Q: What does PBEsol+DMFT give for Fe2Sc3Mg (101) in P4/mmm (film thickness 11.9 Å)?
A: The maximum PM-phase persistent d-shell moment is 2.418 μ_B and the max. d-shell μ_inst is 2.636 μ_B.

Q: What does PBEsol+DMFT give for RhScLaSi2 (100) in I-4m2 (film thickness 4.2 Å)?
A: The maximum PM-phase persistent d-shell moment is 0.037 μ_B, the max. d-shell μ_inst is 1.179 μ_B and the effective mass enhancement is 1.020.

Task: estimate the PBEsol+DMFT result for Fe4PdCo2 in I4mm.
Answer: maximum PM-phase persistent d-shell moment 2.497 μ_B and max. d-shell μ_inst 2.744 μ_B

Task: estimate the PBEsol+DMFT result for GaPd6Mg in P4/mmm.
Answer: maximum PM-phase persistent d-shell moment 0.056 μ_B, max. d-shell μ_inst 0.705 μ_B and effective mass enhancement 1.071